DFT results

| Formula | Symmetry | Method | Result |
|---|---|---|---|
| wurtzite GaN | #186 | PBEsol | unit cell volume 45.64 Å³; number of atoms in the cell 4 |
| CeIn3 | #221 | r2SCAN | unit cell volume (Z = 1) 103.6 Å³ |